DFT results

- Pd3Al (Pm-3m): r2SCAN meta-GGA unit cell volume 58.04 Å³, number of atoms in the cell 4, volume per atom 14.51 Å³
- MgCaSrAsP (Cmc2$_1$, orthorhombic): DFT-LDA unit cell volume (Z = 4) 481.6 Å³, volume per atom 24.08 Å³
- cubic dizirconium carbide: DFT (PBE) unit cell volume (Z = 16) 836.2 Å³, volume per atom 17.42 Å³
- Al$_2$RuSi (P4/nmm, tetragonal): r2SCAN meta-GGA volume of the conventional unit cell (8 atoms) 111.0 Å³
- cesium tetrabromomanganate (Pnma, orthorhombic): r2SCAN+U+rVV10 unit cell volume (28 atoms) 1066 Å³
- RhRu$_3$ (Pmm2, orthorhombic): r2SCAN meta-GGA volume of the conventional unit cell 54.13 Å³, number of atoms in the cell 4
- CuZr$_2$Hf (P4/mmm, tetragonal): r2SCAN meta-GGA unit cell volume (4 atoms) 79.94 Å³
- Ga$_7$BN$_8$ (Cm, monoclinic): r2SCAN meta-GGA unit cell volume (Z = 2) 338.9 Å³
- HgSn$_2$Pb$_2$S$_5$ (Cm, monoclinic): HSE06 hybrid DFT volume of the unit cell (20 atoms) 520.3 Å³
- AgLuO$_2$ (P6$_3$/mmc, hexagonal): PBEsol+U+D3 unit cell volume 122.1 Å³, number of formula units Z 2
- Pt$_2$Te$_3$ (Pmmn, orthorhombic): r2SCAN+D4 conventional cell volume 287.3 Å³, number of formula units Z 2
- Zn$_3$CaS$_2$Se$_2$ (R3m, rhombohedral): DFT-LDA unit cell volume (hexagonal axes) 538.4 Å³, number of atoms in the cell 24
- KNO3 (R3m): r2SCAN meta-GGA volume of the unit cell (hexagonal axes, 15 atoms) 224.8 Å³
- ordered Ga$_{0.5}$Al$_{0.5}$P (P3m1, trigonal): DFT (PBE) volume of the unit cell 83.46 Å³, number of atoms in the cell 4
- germanium disulphide (P4$_2$/nmc, tetragonal): DFT-LDA unit cell volume 125.7 Å³, number of formula units Z 2, volume per atom 20.95 Å³
- AlScN$_2$ (Cm, monoclinic): PET-OMAD-S (machine-learned potential) (remark: doubtful: it relaxed to a cell whose proportions differ from the given one's by over 8%) unit-cell volume 281.0 Å³, number of formula units Z 6
- beryllium monoxide (Pm-3n, cubic): r2SCAN meta-GGA volume of the conventional unit cell (12 atoms) 99.96 Å³
- Sn$_5$Ge (P4$_2$/n, tetragonal): r2SCAN meta-GGA volume of the conventional unit cell (12 atoms) 408.7 Å³
- Ga5As3Te3 (Pmm2): r2SCAN+rVV10 unit-cell volume 287.4 Å³, number of formula units Z 1
- RhY$_2$Mg (P4/mmm, tetragonal): optB88-vdW volume of the conventional unit cell 94.97 Å³, number of formula units Z 1
- GaIn$_2$P$_3$ (P3m1, trigonal): GFN1-xTB (tight binding) unit cell volume (6 atoms) 149.2 Å³, volume per atom 24.87 Å³
- RuVSi (F-43m, cubic): SevenNet-l3i5 (machine-learned potential) unit cell volume (12 atoms) 183.9 Å³
- Hf$_3$SiO$_8$ (Immm, orthorhombic): SevenNet-l3i5 (machine-learned potential) unit cell volume (24 atoms) 275.6 Å³
- Cr$_2$BaTe$_2$ (I4/mmm, tetragonal): r2SCAN+rVV10 unit cell volume (10 atoms) 274.8 Å³, volume per atom 27.48 Å³